crystal; space group; theory; result
CdSnSbP; I212121; the study of doping limits (r2SCAN+rVV10, against HSE06's band edges); "VBM-referenced Fermi energy at the hole-doping limit -0.13 eV; n-type doping limit below the conduction band minimum -0.47 eV; lower of the n-type and p-type doping limits -0.47 eV"
monoclinic gallium telluride; C2/m; the study of doping limits (r2SCAN+rVV10, against HSE06's band edges); "VBM-referenced Fermi energy at the hole-doping limit -0.69 eV; n-type doping limit below the conduction band minimum 0.10 eV"